Task: estimate the r2SCAN, quasi-harmonic to first order, at constant pressure, with the electrons' part, if any result for BiInO3 (Pna21).
Answer: r2SCAN isobaric heat capacity at room temperature 106.0 J/(mol K)

Q: What does r2SCAN, quasi-harmonic to first order, at constant pressure, with the electrons' part, if any give for HfPtO$_{4}$ (P2/c)?
A: The r2SCAN isobaric heat capacity at room temperature is 111.6 J/(mol K).

Q: What does r2SCAN, quasi-harmonic to first order, at constant pressure, with the electrons' part, if any give for Al$_{2}$MgSi$_{2}$ (P$\bar{3}$m1)?
A: The r2SCAN isobaric heat capacity at room temperature is 112.5 J/(mol K).

Q: What does r2SCAN, quasi-harmonic to first order, at constant pressure, with the electrons' part, if any give for NiCrSb$_{2}$ (P$\bar{3}$m1)?
A: The r2SCAN isobaric heat capacity at room temperature is 98.4 J/(mol K).

Task: estimate the r2SCAN, quasi-harmonic to first order, at constant pressure, with the electrons' part, if any result for Y2Pt2O7 (Fd-3m).
Answer: r2SCAN isobaric heat capacity at room temperature 207 J/(mol K)

Q: What does r2SCAN, quasi-harmonic to first order, at constant pressure, with the electrons' part, if any give for TiNiTe$_{2}$ (P$\bar{3}$m1)?
A: The r2SCAN isobaric heat capacity at room temperature is 100.0 J/(mol K).

Q: What does r2SCAN, quasi-harmonic to first order, at constant pressure, with the electrons' part, if any give for PtSc$_{2}$Si$_{3}$ (Fmmm)?
A: The r2SCAN isobaric heat capacity at room temperature is 135.6 J/(mol K).

Q: What does r2SCAN, quasi-harmonic to first order, at constant pressure, with the electrons' part, if any give for Be$_{6}$Ge$_{2}$SiO$_{12}$ (P$\bar{1}$)?
A: The r2SCAN isobaric heat capacity at room temperature is 304 J/(mol K).

Task: estimate the r2SCAN, quasi-harmonic to first order, at constant pressure, with the electrons' part, if any result for Ho5Al4 (P63/mcm).
Answer: r2SCAN isobaric heat capacity at room temperature 222.3 J/(mol K)

Q: What does r2SCAN, quasi-harmonic to first order, at constant pressure, with the electrons' part, if any give for calcite-type GaBO$_{3}$?
A: The r2SCAN isobaric heat capacity at room temperature is 76.0 J/(mol K).

Q: What does r2SCAN, quasi-harmonic to first order, at constant pressure, with the electrons' part, if any give for GdCo2 (Fd-3m)?
A: The r2SCAN isobaric heat capacity at room temperature is 75.6 J/(mol K).

Q: What does r2SCAN, quasi-harmonic to first order, at constant pressure, with the electrons' part, if any give for BaMgSi (P4/nmm)?
A: The r2SCAN isobaric heat capacity at room temperature is 71.7 J/(mol K).